Calculated properties

Within hybrid DFT (HSE06), YScIn2N4 (P4mm, No. 99) (uniaxially strained by -3% along [001], zero transverse strain) is found to have a computed bandgap energy of 1.46 eV.
Within r2SCAN+rVV10 with HSE06 band edges, a hexagonal CaAgAs (10-10)/orthorhombic Y3TaO7 (110) junction is found to have a barrier height for holes going from the film to the substrate of 4.07 eV.
Nb6Mo4CoRu (I4/mmm, No. 139) was studied in PET-OMat-S (machine-learned potential), where its transverse elastic wave velocity in the polycrystal equals 2.699 km/s and its Debye temperature derived from elastic moduli equals 355.2 K.
Sc4RuIn3 (P4/mmm, No. 123) was studied in DFT (r2SCAN), where its elastic constant C11 equals 145 GPa, its elastic constant C12 equals 49.1 GPa, its elastic constant C13 equals 75.7 GPa, its elastic constant C33 equals 84.1 GPa, its elastic constant C44 equals 66.1 GPa and its elastic constant C66 equals 56.6 GPa.
Within r2SCAN with HSE06 band edges, O on the F site in RhF3 (R-3c, No. 167) (optimal growth conditions for forming the defect) is found to have a defect formation energy of the 0 charge state for EF at the valence band edge of 0.39 eV and a defect formation energy of the -1 charge state for EF at the valence band edge of 2.97 eV.
Within DFT (r2SCAN), Re3Tc (P63/mmc, No. 194) is found to have a volume-normalised absorption cross-section of a small spherical particle in water over 400–700 nm of 8.9 μm²/μm³ and a volume-normalised absorption cross-section of a small spherical particle in water over 700–1350 nm of 4.1 μm²/μm³.
Experimentally, Ag3CuS2 (I41/amd) has a band gap of 1.05 eV (tetragonal, 298 K, direct, approximate value). Within hybrid DFT (HSE06), jalpaite Ag3CuS2 (r2SCAN-optimized structure) is found to have a computed bandgap energy of 0.96 eV.
the HoV6Sn6 (10-10) surface (P6/mmm, No. 191) (outermost layer HoV2Sn2, subsurface 2 Sn) was studied in DFT (r2SCAN), where its E_vac − EF equals 3.93 eV.
Within DFT (PBEsol), the Ti5Pd (100) surface (Cmmm, No. 65) (film thickness 6.6 Å) is found to have an E_vac − EF of 4.30 eV.
Within DFT (r2SCAN), ScPtAl4 (Cmcm, No. 63) is found to have a real part of the dielectric constant at a wavelength of 633 nm of -1.2 and an imaginary permittivity ε″ at 633 nm of 27.
Within r2SCAN+U, MgCdCo2F8 (Cmmm) is found to have an E_form of -2.75 eV/atom.
AuVS2 (P63/mmc, No. 194) was studied in DFT (r2SCAN), where its largest sphere-integrated spin magnetisation equals 0.79 μB.